DFT results

Within DFT (r2SCAN), Au3Sn (Imm2, No. 44) is found to have a cell volume V (8 atoms) of 156.3 Å³.
Within DFT (r2SCAN), scheelite-type SrMoO4 is found to have a cell volume V of 352.1 Å³ and a number of formula units Z of 4.
Within rev-vdW-DF2, MgPb3O4 (P4mm, No. 99) is found to have a cell volume V (8 atoms) of 149.7 Å³.
Within r2SCAN+rVV10, Ba2P7I (P2_1/m, No. 11) is found to have a cell volume V (20 atoms) of 530.8 Å³.
Within SevenNet-0 (machine-learned potential), rhombohedral K2Sn2O3 is found to have a cell volume V (hexagonal axes) of 473.6 Å³ and a number of formula units Z of 3.
Nb2Al (I4/mmm, No. 139) was studied in OFR2, where its cell volume V (Z = 2) equals 102.7 Å³.
YTaSb (P4/nmm) was studied in PET-MAD-S 1.6 (machine-learned potential), where its cell volume V equals 139.1 Å³ and its number of formula units Z equals 2.
ordered Al0.75Ga0.25As (P-43m, No. 215) was studied in GFN1-xTB (tight binding), where its cell volume V (8 atoms) equals 177.9 Å³ and its volume per atom equals 22.24 Å³.
Within DFT (r2SCAN), YPtGa4 (Cmcm, No. 63) is found to have a cell volume V of 435.4 Å³, a number of atoms in the cell of 24 and a volume per atom of 18.14 Å³.
Within DFT (PBEsol), PtPdZn2 (Pmmm) is found to have a cell volume V (4 atoms) of 55.43 Å³ and a volume per atom of 13.86 Å³.
Within r2SCAN+D3(BJ), HgBe3S3Se (R3m, No. 160) is found to have a cell volume V (hexagonal axes) of 415.6 Å³ and a number of atoms in the cell of 24.
LiAgCdSiSe3Te (P1, No. 1) was studied in optB88-vdW, where its cell volume V equals 215.4 Å³ and its number of formula units Z equals 1.
Within r2SCAN+rVV10, BiGeSe4 (P63/mmc) is found to have a cell volume V (12 atoms) of 303.8 Å³.
Within MACE-MPA-0 (machine-learned potential), VCo5Al2 (R-3m, No. 166) is found to have a cell volume V (hexagonal axes, Z = 3) of 279.0 Å³.
Within DFT (r2SCAN), HfSnO4 (P-4m2) is found to have a cell volume V of 67.47 Å³, a number of atoms in the cell of 6 and a volume per atom of 11.25 Å³.
Within PET-OMat-S (machine-learned potential), Be2Cd3SSe4 (Imm2) is found to have a cell volume V of 470.5 Å³, a number of formula units Z of 2 and a volume per atom of 23.52 Å³.